Calculated properties

With hybrid DFT (HSE06), we obtain for monoclinic Ca2C3 (calcium carbide) in P21/c, No. 14 a calculated smallest valence-to-conduction band separation at the same k-point of 2.25 eV.
With hybrid DFT (HSE06), we obtain for perovskite CaTcO3 a calculated smallest valence-to-conduction band separation at the same k-point of 2.64 eV and a density ρ of 5.36 g/cm³.
Calculations on tetragonal ZnInAlTe4 (zinc indium aluminum telluride) in I-4, No. 82 with r2SCAN+rVV10 yield a calculated smallest valence-to-conduction band separation at the same k-point of 1.57 eV.
Calculations on tetragonal MgCuAs (magnesium copper arsenide) in P4/nmm, No. 129 with hybrid DFT (HSE06) yield a calculated smallest valence-to-conduction band separation at the same k-point of 0.46 eV.
Calculations on monoclinic Cs3YBr6 (cesium yttrium bromide) in P21/c, No. 14 with DFT (r2SCAN) yield a calculated smallest valence-to-conduction band separation at the same k-point of 5.07 eV.
Calculations on Sr2CrSbO6 in C2/m with r2SCAN+U yield a calculated smallest valence-to-conduction band separation at the same k-point of 2.09 eV.
Calculations on KAgTe in P63/mmc with r2SCAN+rVV10 yield a calculated smallest valence-to-conduction band separation at the same k-point of 0.98 eV.
Calculations on MnV2O5 in C2/c with r2SCAN+U yield a calculated smallest valence-to-conduction band separation at the same k-point of 1.15 eV.